First-principles data

[r2SCAN+U] Fe₃Rb₄F₁₃ (P2/m): calculated density = 3.84 g/cc, energy above the lowest-energy combination of other phases = 17 meV atom⁻¹